Simulation summary

Q: What does MACE-MPA-0 (machine-learned potential) give for orthorhombic YNbO4 (Cmc21, orthorhombic)?
A: The unit-cell volume is 330.5 Å³ and the number of atoms in the cell is 24.

Task: estimate the DFT (r2SCAN) result for PaIr2Ga (Pnma).
Answer: unit-cell volume 288.5 Å³ and number of atoms in the cell 16

Q: What does rVV10 give for monoclinic TiPt2S2Se4 (C2/m, monoclinic)?
A: The conventional cell volume (Z = 2) is 390.2 Å³ and the volume per atom is 21.68 Å³.

Task: estimate the DFT (PBEsol) result for EuGe2-type CaSi2.
Answer: conventional cell volume (3 atoms) 62.32 Å³

Q: What does r2SCAN+rVV10 give for hexagonal KCdSeF (P63mc, hexagonal)?
A: The unit-cell volume (Z = 2) is 197.6 Å³.

Task: estimate the vdW-DF3-opt2 result for trigonal TiNi2As2 (P-3m1, trigonal).
Answer: unit cell volume 75.26 Å³ and number of formula units Z 1

Q: What does DFT (r2SCAN) give for monoclinic Li24Nb7MoO32 (Cm, monoclinic)?
A: The volume of the unit cell (Z = 2) is 1181 Å³.

Task: estimate the hybrid DFT (HSE06) result for rhombohedral YCd2BiO6 (R3, rhombohedral).
Answer: conventional cell volume (hexagonal axes) 414.0 Å³ and number of formula units Z 3

Task: estimate the r2SCANh result for monoclinic Pb7Sn8NbTe16 (Cm, monoclinic).
Answer: volume of the conventional unit cell 2148 Å³ and number of atoms in the cell 64

Task: estimate the PBE+U result for orthorhombic CaCoSiO4 (Pnma, orthorhombic).
Answer: unit cell volume (Z = 4) 352.2 Å³

Q: What does DFT (r2SCAN) give for monazite-type SrCrO4?
A: The cell volume is 343.7 Å³ and the number of atoms in the cell is 24.

Q: What does r2SCAN+rVV10 give for hexagonal Zr5Sb3I (P63/mcm, hexagonal)?
A: The cell volume V (18 atoms) is 405.2 Å³ and the volume per atom is 22.51 Å³.

Q: What does HSEsol give for C15 LaPt2 (Fd-3m, cubic)?
A: The unit cell volume is 462.7 Å³ and the number of formula units Z is 8.

Task: estimate the rigid-ion Morse (force field) result for monoclinic Zn2SnGe2O8 (C2/m, monoclinic).
Answer: unit cell volume 286.5 Å³, number of formula units Z 2 and volume per atom 11.02 Å³

Task: estimate the DFT (r2SCAN) result for monoclinic Ta2V2C3 (C2/m, monoclinic).
Answer: cell volume V (Z = 2) 158.5 Å³ and volume per atom 11.32 Å³

Q: What does PBEsol+SOC give for TaAu3 (Fm-3m)?
A: The cell volume V is 269.7 Å³ and the number of atoms in the cell is 16.

Task: estimate the MACE-MPA-0 (machine-learned potential) result for SrIrZn2 (Cm).
Answer: volume of the conventional unit cell (8 atoms) 183.5 Å³

Q: What does OFR2 give for rhombohedral Sb2Te3 (R-3m)?
A: The unit cell volume (hexagonal axes, Z = 3) is 493.9 Å³.

Task: estimate the DFT (r2SCAN) result for triclinic CsGaSeBr2 (P-1, triclinic).
Answer: volume of the unit cell (Z = 2) 379.4 Å³

Task: estimate the r2SCAN+rVV10 result for orthorhombic NH3SO3 (Pbca, orthorhombic).
Answer: cell volume V (Z = 8) 580.5 Å³

Q: What does hybrid DFT (HSE06) give for tetragonal Rb4KF5 (I4/m, tetragonal)?
A: The conventional cell volume is 446.1 Å³ and the number of formula units Z is 2.

Task: estimate the hybrid DFT (HSE06) result for tetragonal MgAu2SiTe4 (I-42m, tetragonal).
Answer: volume of the unit cell 488.0 Å³ and number of atoms in the cell 16

Task: estimate the r2SCAN+rVV10 result for orthorhombic Fr2Ag2HfSe4 (C222, orthorhombic).
Answer: unit cell volume (18 atoms) 574.6 Å³ and volume per atom 31.92 Å³

Task: estimate the hybrid DFT (HSE06) result for Ba(BrO3)2 (C2/c).
Answer: unit cell volume 677.9 Å³ and number of formula units Z 4

Task: estimate the r2SCAN+D3(BJ) result for rhombohedral Al7P2As4Sb (R3m, rhombohedral).
Answer: unit cell volume (hexagonal axes, 42 atoms) 955.1 Å³

Task: estimate the PBE+D3(BJ) result for NbW2S5Se (Cm).
Answer: unit-cell volume (Z = 2) 324.0 Å³

Task: estimate the SevenNet-0 (machine-learned potential) result for monoclinic Li4Pb2S5O (Cm, monoclinic).
Answer: unit cell volume (Z = 2) 506.1 Å³ and volume per atom 21.09 Å³

Q: What does DFT (PBEsol) give for Ta3Si5C8 (P3m1)?
A: The unit cell volume is 188.1 Å³ and the number of formula units Z is 1.

Task: estimate the r2SCAN+rVV10 result for triclinic C14H12O3 (P-1, triclinic).
Answer: unit-cell volume 554.5 Å³ and number of formula units Z 2

Q: What does DFT (r2SCAN) give for trigonal LiRhS2 (P-3m1, trigonal)?
A: The volume of the conventional unit cell is 63.00 Å³ and the number of atoms in the cell is 4.

Q: What does PET-MAD-S 1.6 (machine-learned potential) give for InSb?
A: The cell volume V (8 atoms) is 279.8 Å³.

Task: estimate the DFT (r2SCAN) result for Tl12Si5O16 (I23).
Answer: cell volume V (Z = 2) 1353 Å³